{"compound": "BaLaCuTe2Se", "space_group": "Cmcm", "method": "r²SCAN+rVV10", "vibrational entropy (50 K) [J/(mol K)]": 48.6, "vibrational entropy (100 K) [J/(mol K)]": 120.6, "vibrational entropy (200 K) [J/(mol K)]": 214.2, "vibrational entropy (298 K) [J/(mol K)]": 271.8, "vibrational entropy (600 K) [J/(mol K)]": 375.0, "vibrational entropy (1000 K) [J/(mol K)]": 451.2}
{"compound": "CaFeSn2O6", "space_group": "P42/nmc", "method": "r²SCAN+U", "vibrational entropy (50 K) [J/(mol K)]": 11, "vibrational entropy (100 K) [J/(mol K)]": 46, "vibrational entropy (200 K) [J/(mol K)]": 128, "vibrational entropy (298 K) [J/(mol K)]": 199, "vibrational entropy (600 K) [J/(mol K)]": 351, "vibrational entropy (1000 K) [J/(mol K)]": 473}
{"compound": "MgZn2F6", "space_group": "P42/mnm", "method": "r2SCAN meta-GGA", "vibrational entropy (50 K) [J/(mol K)]": 10.8, "vibrational entropy (100 K) [J/(mol K)]": 48.6, "vibrational entropy (200 K) [J/(mol K)]": 135.0, "vibrational entropy (298 K) [J/(mol K)]": 205.2, "vibrational entropy (600 K) [J/(mol K)]": 348.3, "vibrational entropy (1000 K) [J/(mol K)]": 459.9}
{"compound": "TlAuH2Cl8", "space_group": "P-1", "method": "r²SCAN+rVV10", "vibrational entropy (50 K) [J/(mol K)]": 86, "vibrational entropy (100 K) [J/(mol K)]": 186, "vibrational entropy (200 K) [J/(mol K)]": 328, "vibrational entropy (298 K) [J/(mol K)]": 424, "vibrational entropy (600 K) [J/(mol K)]": 610, "vibrational entropy (1000 K) [J/(mol K)]": 754}
{"compound": "Ba2B2O5", "space_group": "P-1", "method": "r2SCAN meta-GGA", "vibrational entropy (50 K) [J/(mol K)]": 25.2, "vibrational entropy (100 K) [J/(mol K)]": 70.2, "vibrational entropy (200 K) [J/(mol K)]": 144.0, "vibrational entropy (298 K) [J/(mol K)]": 199.8, "vibrational entropy (600 K) [J/(mol K)]": 321.3, "vibrational entropy (1000 K) [J/(mol K)]": 424.8}
{"compound": "NiRhTeO6", "space_group": "P42nm", "method": "r²SCAN+U", "vibrational entropy (50 K) [J/(mol K)]": 4.5, "vibrational entropy (100 K) [J/(mol K)]": 26.1, "vibrational entropy (200 K) [J/(mol K)]": 87.3, "vibrational entropy (298 K) [J/(mol K)]": 144.9, "vibrational entropy (600 K) [J/(mol K)]": 276.3, "vibrational entropy (1000 K) [J/(mol K)]": 385.2}
{"compound": "CaAlSiN3", "space_group": "P21", "method": "r2SCAN meta-GGA", "vibrational entropy (50 K) [J/(mol K)]": 2.4, "vibrational entropy (100 K) [J/(mol K)]": 12.6, "vibrational entropy (200 K) [J/(mol K)]": 45.0, "vibrational entropy (298 K) [J/(mol K)]": 77.4, "vibrational entropy (600 K) [J/(mol K)]": 157.8, "vibrational entropy (1000 K) [J/(mol K)]": 228.0}
{"compound": "SiAsSe3", "space_group": "R-3", "method": "r²SCAN+rVV10", "vibrational entropy (50 K) [J/(mol K)]": 30.5, "vibrational entropy (100 K) [J/(mol K)]": 73.5, "vibrational entropy (200 K) [J/(mol K)]": 137.5, "vibrational entropy (298 K) [J/(mol K)]": 181.5, "vibrational entropy (600 K) [J/(mol K)]": 264.5, "vibrational entropy (1000 K) [J/(mol K)]": 327.0}
{"compound": "BaGaGeH", "space_group": "P3m1", "method": "r2SCAN meta-GGA", "vibrational entropy (50 K) [J/(mol K)]": 16.4, "vibrational entropy (100 K) [J/(mol K)]": 47.2, "vibrational entropy (200 K) [J/(mol K)]": 91.2, "vibrational entropy (298 K) [J/(mol K)]": 120.8, "vibrational entropy (600 K) [J/(mol K)]": 179.2, "vibrational entropy (1000 K) [J/(mol K)]": 226.8}
{"compound": "AlSiP", "space_group": "P3m1", "method": "r2SCAN meta-GGA", "vibrational entropy (50 K) [J/(mol K)]": 2.7, "vibrational entropy (100 K) [J/(mol K)]": 12.6, "vibrational entropy (200 K) [J/(mol K)]": 37.8, "vibrational entropy (298 K) [J/(mol K)]": 59.7, "vibrational entropy (600 K) [J/(mol K)]": 106.2, "vibrational entropy (1000 K) [J/(mol K)]": 143.4}
{"compound": "CsMnF4·2H2O", "space_group": "C2/c", "method": "r²SCAN+U", "vibrational entropy (50 K) [J/(mol K)]": 36, "vibrational entropy (100 K) [J/(mol K)]": 90, "vibrational entropy (200 K) [J/(mol K)]": 182, "vibrational entropy (298 K) [J/(mol K)]": 253, "vibrational entropy (600 K) [J/(mol K)]": 406, "vibrational entropy (1000 K) [J/(mol K)]": 532}
{"compound": "Ca4BiPO", "space_group": "I4mm", "method": "r2SCAN meta-GGA", "vibrational entropy (50 K) [J/(mol K)]": 25.2, "vibrational entropy (100 K) [J/(mol K)]": 77.7, "vibrational entropy (200 K) [J/(mol K)]": 165.2, "vibrational entropy (298 K) [J/(mol K)]": 226.1, "vibrational entropy (600 K) [J/(mol K)]": 343.0, "vibrational entropy (1000 K) [J/(mol K)]": 430.5}
{"compound": "La6UO12", "space_group": "R-3", "method": "r2SCAN meta-GGA", "vibrational entropy (50 K) [J/(mol K)]": 36, "vibrational entropy (100 K) [J/(mol K)]": 127, "vibrational entropy (200 K) [J/(mol K)]": 315, "vibrational entropy (298 K) [J/(mol K)]": 464, "vibrational entropy (600 K) [J/(mol K)]": 766, "vibrational entropy (1000 K) [J/(mol K)]": 1001}
{"compound": "Ba5(BO3)3F", "space_group": "Pnma", "method": "r2SCAN meta-GGA", "vibrational entropy (50 K) [J/(mol K)]": 52, "vibrational entropy (100 K) [J/(mol K)]": 153, "vibrational entropy (200 K) [J/(mol K)]": 320, "vibrational entropy (298 K) [J/(mol K)]": 445, "vibrational entropy (600 K) [J/(mol K)]": 700, "vibrational entropy (1000 K) [J/(mol K)]": 913}
{"compound": "Sr3B2Se6", "space_group": "C2/c", "method": "r²SCAN+rVV10", "vibrational entropy (50 K) [J/(mol K)]": 58, "vibrational entropy (100 K) [J/(mol K)]": 157, "vibrational entropy (200 K) [J/(mol K)]": 296, "vibrational entropy (298 K) [J/(mol K)]": 389, "vibrational entropy (600 K) [J/(mol K)]": 568, "vibrational entropy (1000 K) [J/(mol K)]": 704}
{"compound": "Sr2Mn2SnO8", "space_group": "C2/m", "method": "r²SCAN+U", "vibrational entropy (50 K) [J/(mol K)]": 13, "vibrational entropy (100 K) [J/(mol K)]": 53, "vibrational entropy (200 K) [J/(mol K)]": 151, "vibrational entropy (298 K) [J/(mol K)]": 239, "vibrational entropy (600 K) [J/(mol K)]": 433, "vibrational entropy (1000 K) [J/(mol K)]": 592}